Calculated properties

| crystal | space group | theory | volume of the unit cell [Å³] | number of atoms in the cell | volume per atom [Å³] |
|---|---|---|---|---|---|
| tetragonal NaSrWReO$_8$ | I$\bar{4}$ | r2SCAN | 343.0 | 24 | 14.29 |